Calculated properties

Formula & Symmetry & Case & Method & Remark & Result \\
\hline
orthorhombic VCrB$_{4}$ & Immm, no. 71 & - & DFT-r2SCAN & - & Curie Weiss temperature 575 K \\
Sr2CoTaO6 & Fm-3m & (110) surface, ending in half a plane of O over Sr2CoTaO2 & r2SCAN+U & - & outer atoms move out from slab middle (O) -0.29 Å \\
tetragonal ZnGa$_{6}$Sn & P4/mmm, no. 123 & - & DFT-r2SCAN & - & absorption of a small sphere in water (400 to 700 nm) 2.2 μm²/μm³; absorption of a small sphere in water (700 to 1350 nm) 0.72 μm²/μm³ \\
cubic Sc2O3 & Ia-3 & Si on Sc's site next to a vacancy of Sc & DFT-HSE06 & - & net spin moment (charge -2) 0 μB; net spin moment (charge -4) 0 μB \\
monoclinic LaSbF$_{8}$ & P2$_{1}$/m, no. 11 & hole-type charge carriers & HSE06 + spin-orbit coupling & The holes are so heavy that they may hop rather than move in bands, which the calculation assumes & Seebeck coefficient at 600 K (doping 1e+18 per cm³) 835 μV/K; Seebeck coefficient at 600 K (doping 1e+19 per cm³) 637 μV/K; Seebeck coefficient at 600 K (doping 1e+20 per cm³) 438 μV/K; Seebeck coefficient at 600 K (doping 1e+21 per cm³) 238 μV/K \\
tetragonal In$_{2}$GeSe & I-42d, no. 122 & - & r2SCAN+rVV10 & - & mean linear thermal expansion (1000 K) 7.4 ppm/K; mean linear thermal expansion (1300 K) 7.4 ppm/K \\
orthorhombic Sr$_{3}$Mg$_{3}$In$_{8}$ & Immm, no. 71 & - & DFT-r2SCAN & - & formation energy -0.44 eV/atom \\
Co5Al3 & Im-3m & - & DFT-r2SCAN & - & lattice constant a 5.675 Å; density 6.826 g/cm³; mean distance to the nearest neighbour 2.457 Å; mean distance from Al to its 8 nearest neighbours 2.457 Å \\
tetragonal ordered Mg$_{0.25}$Zn$_{0.75}$S & I-42m, no. 121 & sulfur interstitial (S$_{i}$) & r2SCAN with HSE06 band edges & - & zero phonon line (electron capture at charge +1) 3.07 eV; relaxation energy (electron capture at charge +1) 0.44 eV; mean phonon energy (electron capture at charge +1) 38 meV; lower bound on the Huang Rhys factor (electron capture at charge +1) 11.5; classical barrier to nonradiative capture (electron capture at charge +1) 3.97 eV; emission peak if radiative (electron capture at charge +1) 2.63 eV \\
Y2RuAl & P4/mmm & - & MACE-MPA-0 (machine-learned potential) & - & lowest optical phonon at the zone centre (negative if imaginary) 97.74 cm⁻¹ \\
SrMgAg2In2 & P-3m1 & +1% biaxial strain in the (0001) plane, other dimensions held & DFT-PBEsol & doubtful & energy relative to the unstrained cell 2.206 meV/atom \\
manganese metagermanate ilmenite & - & absolute temperature 300 K & r2SCAN+U & - & frequency below which heat is carried in 100 nm grains (50%) 101 cm-1; frequency below which heat is carried in 100 nm grains (90%) 248 cm-1 \\